According to PBEsol+D3(BJ), Mg3ZnSe4 (space group P-43m) has a hole mass (harmonic mean over directions) of 0.400 m_e.

At the DFT (r2SCAN) level, BPSe4 (space group I-4, tetragonal) shows a largest longitudinal e of 0.08 C/m², a largest longitudinal d of 1.0 pC/N, a largest shear d of 3.0 pC/N, a size of hydrostatic d of 0.0 pC/N, a largest longitudinal g of 12.7 mV m/N and a largest thickness coupling k2 of 0.1 %.

At the DFT (r2SCAN) level, Y4Fe3B6 (space group C2/m) shows a volume of 13.9 Å³/atom.

At the hybrid DFT (HSE06) level, B20 NiSi (space group P213) shows a density of states within about 0.2 eV of the Fermi level of 0.227 states/eV per atom.

According to r2SCAN+rVV10, Ca8Co (space group Fm-3m, cubic) ([110] axis strained by +1.5%, remaining dimensions unchanged) (remark: doubtful) has a density of states within about 0.2 eV of the Fermi level of 0.755 states/eV per atom.

According to PBEsol+U+V (U and V by linear response), Ba2Cu7(AsO4)6 (space group P-1, triclinic) (element: Cu) has a largest moment of an atom by PBEsol+U+V of 0.76 μB.

According to r2SCAN+rVV10, the (201) surface of Bi23MoSbAs7Te24 (space group Cm) has a surface energy of 0.34 J/m2.

According to WC, HfFe6Ir (space group P4/mmm, tetragonal) has a net moment of 1.69 μB/atom.

According to r2SCAN+rVV10, amorphous Hf54Al23Sr23 oxide (remark: a learned potential made the glass) has a harmonic heat capacity (100 K) of 0.144 J/(g K), a harmonic heat capacity (150 K) of 0.211 J/(g K), a harmonic heat capacity (200 K) of 0.264 J/(g K), a harmonic heat capacity (250 K) of 0.304 J/(g K), a harmonic heat capacity (300 K) of 0.334 J/(g K) and a harmonic heat capacity (400 K) of 0.373 J/(g K).

According to DFT (r2SCAN), Bi2In3O8 (space group C2/m, monoclinic) has an elastic constant (C11) of 141 GPa, an elastic constant (C12) of 103 GPa, an elastic constant (C13) of 86.3 GPa, an elastic constant (C22) of 199 GPa, an elastic constant (C23) of 120 GPa and an elastic constant (C33) of 184 GPa.

According to SevenNet-l3i5 (machine-learned potential), Sb3Se2 (space group R-3m, rhombohedral) (-3.6% biaxial strain parallel to (0001)) has a lowest optical phonon at the zone centre (negative if imaginary) of 28.87 cm⁻¹.

At the DFT (r2SCAN) level, Mn2AuN (space group P21/m) shows a mean Bader basin volume (Mn) of 10.3 Å³, a mean Bader basin volume (Au) of 20.9 Å³ and a mean Bader basin volume (N) of 10.7 Å³.

At the r2SCAN+rVV10 level, magnesium gallium selenide (MgGa2Se4) (space group R-3m, rhombohedral) (at a temperature of 300 K) shows a median free path (heat carriers) of 43 nm, a median speed (heat carriers) of 2.1 km/s and a median lifetime (heat carriers) of 17 ps.

At the DFT (r2SCAN) level, Sc4AsSe4 (space group I4/m, tetragonal) shows a bulk modulus of 67 GPa.

According to DFT (r2SCAN), GdNi2P2 (space group I4/mmm, tetragonal) has a states at the Fermi level per eV per atom of its element (Gd 5d) of 0.28, a states at the Fermi level per eV per atom of its element (Gd 4f) of 0.047, a states at the Fermi level per eV per atom of its element (Ni 3d) of 0.37 and a states at the Fermi level per eV per atom of its element (P 3p) of 0.18.

According to DFT (r2SCAN), YPd2O4 (space group I4_1/a, tetragonal) has a density of 7.35 g/cm³, an energy above competing phases of -20 meV/atom, a cohesive energy of 5.19 eV/atom and a states at Fermi level of 0.34 per eV per atom.

According to r2SCAN+U+rVV10, Sr4Mn3O8Cl2 (space group I4/mmm) (at 300 K) has a lattice thermal conductivity within one 100 nm grain (a) of 5.7 W/(m K), a lattice thermal conductivity within one 100 nm grain (b) of 5.7 W/(m K) and a lattice thermal conductivity within one 100 nm grain (c) of 1.3 W/(m K).

At the r2SCAN+U level, Cu2MnPaO6 (space group P1, triclinic) shows a volume of 11.7 Å³/atom.

At the DFT (r2SCAN) level, Mo2RhPt (space group Pmm2, orthorhombic) shows a unscreened plasma energy of free electrons of 5.98 eV, a least unscreened plasma energy over polarisations of 4.83 eV, a lowest plasmon of 12.24 eV, a sunlight absorbed by an opaque piece of 36 %, a daylight through a 10 nm film of 11 % and a width of hyperbolic range of 0.00 eV.

According to r2SCAN+rVV10, BaAu2AsSe4 (space group I222, orthorhombic) has an interband ε2 (3 eV) of 5.2 and an interband ε2 (5 eV) of 6.6.

According to MACE-MPA-0 (machine-learned potential), a neutral Ca vacancy (site 2 of 3) in SrCa5Ag6 (space group P2/m) (24-atom cell, from the pure elements) has a defect formation energy of 1.10 eV.

At the DFT (r2SCAN) level, Fr2AgBiF6 (space group Fm-3m, cubic) shows a nearest neighbours (Bi–F) of 2.26 Å, a nearest neighbours (Ag–F) of 2.45 Å and a nearest neighbours (Fr–F) of 3.33 Å.

At the r2SCAN + spin-orbit coupling level, p-type transport in Ba2Lu2O5 (space group Ima2, orthorhombic) shows a Seebeck coefficient at 900 K (doping 1e+18 per cm³) of 733 μV/K, a Seebeck coefficient at 900 K (doping 1e+19 per cm³) of 535 μV/K, a Seebeck coefficient at 900 K (doping 1e+20 per cm³) of 339 μV/K and a Seebeck coefficient at 900 K (doping 1e+21 per cm³) of 159 μV/K.

According to r2SCAN+rVV10, MnAuInTe3 (space group Pnma, orthorhombic) has a site moments (Mn) of 4.13 μB.